Compound; Space group; Functional; Result
cubic perovskite RbHgF3; Pm-3m, #221; DFT (r2SCAN); "unit cell volume (5 atoms) 93.55 Å³; volume per atom 18.71 Å³"
PdPt4; C2/m; DFT (PBEsol); "cell volume V 149.0 Å³; number of formula units Z 2"